Crystal & Space group & Theory & Remark & Magnetic moment [μB/formula unit] \\
\hline
Nb$_{3}$Mo$_{3}$Hg & P4/nmm, No. 129 & r2SCAN meta-GGA & the magnetic order is undecided & 0.00 \\
TlCrCl3 & Pnma & r2SCAN+U+rVV10 & - & 0.00 \\
CuAgZn$_{2}$ & Fm-3m, No. 225 & r2SCAN meta-GGA & - & 0.00 \\
HgPtS$_{2}$ & C2/m, No. 12 & r2SCAN+rVV10 & - & 0.00 \\
NiFe & R-3m, No. 166 & PW91 & - & 3.13 \\
SbAsClF$_{7}$ & P-1, No. 2 & r2SCAN+D4 & - & 0.00 \\
CrAl & Pm-3m, No. 221 & r2SCAN meta-GGA & not the ground state & 2.87 \\
AlPoI & P2$_{1}$/c, No. 14 & r2SCAN+rVV10 & - & 0.00 \\
CrNb$_{4}$S$_{4}$ & I4/m, No. 87 & r2SCAN meta-GGA & - & 0.00 \\
Mg$_{3}$Sc$_{2}$N$_{4}$ & P6$_{3}$/mmc, No. 194 & r2SCAN meta-GGA & - & 0.00 \\
Y3VPd12 & Im-3m & r2SCAN meta-GGA & - & 0.00 \\
CaGa$_{5}$ & P6/mmm, No. 191 & DFT-LDA & - & 0.00 \\